DFT results

- W2FePt (P4/mmm): r2SCAN reflectance (λ = 450 nm) 60 %, reflectance (λ = 550 nm) 59 %, reflectance (λ = 633 nm) 62 %, reflectance (λ = 650 nm) 62 %
- ZrTa2Te6 (C2/m): r²SCAN+rVV10 reflectance (λ = 450 nm) 28 %, reflectance (λ = 550 nm) 30 %, reflectance (λ = 633 nm) 37 %, reflectance (λ = 650 nm) 39 %
- Mg2HfSn (P4/mmm): r2SCAN reflectance (λ = 450 nm) 49 %, reflectance (λ = 550 nm) 50 %, reflectance (λ = 633 nm) 51 %, reflectance (λ = 650 nm) 51 %
- HfZr3C2Te2 (P3m1): r2SCAN reflectance (λ = 450 nm) 35 %, reflectance (λ = 550 nm) 41 %, reflectance (λ = 633 nm) 49 %, reflectance (λ = 650 nm) 50 %
- La2Ir5Si4 (Fmmm): r2SCAN reflectance (λ = 450 nm) 42 %, reflectance (λ = 550 nm) 48 %, reflectance (λ = 633 nm) 51 %, reflectance (λ = 650 nm) 53 %
- Mg6RhBi2 (P-62m): r2SCAN reflectance (λ = 450 nm) 45 %, reflectance (λ = 550 nm) 50 %, reflectance (λ = 633 nm) 53 %, reflectance (λ = 650 nm) 53 %
- Mo2C (P-31m): r2SCAN reflectance (λ = 450 nm) 54 %, reflectance (λ = 550 nm) 55 %, reflectance (λ = 633 nm) 57 %, reflectance (λ = 650 nm) 57 %
- TiNb2Ir5 (Pbam): r2SCAN reflectance (λ = 450 nm) 59 %, reflectance (λ = 550 nm) 57 %, reflectance (λ = 633 nm) 57 %, reflectance (λ = 650 nm) 57 %
- Mg3HfIn4 (I4/mmm): r2SCAN reflectance (λ = 450 nm) 70 %, reflectance (λ = 550 nm) 67 %, reflectance (λ = 633 nm) 65 %, reflectance (λ = 650 nm) 65 %
- YNi9Si3 (C2/m): r2SCAN reflectance (λ = 450 nm) 55 %, reflectance (λ = 550 nm) 61 %, reflectance (λ = 633 nm) 62 %, reflectance (λ = 650 nm) 63 %
- Ti3PtC (Cmcm): r2SCAN reflectance (λ = 450 nm) 43 %, reflectance (λ = 550 nm) 52 %, reflectance (λ = 633 nm) 56 %, reflectance (λ = 650 nm) 55 %
- Ti4N5 (I4/m): r2SCAN reflectance (λ = 450 nm) 33 %, reflectance (λ = 550 nm) 40 %, reflectance (λ = 633 nm) 39 %, reflectance (λ = 650 nm) 38 %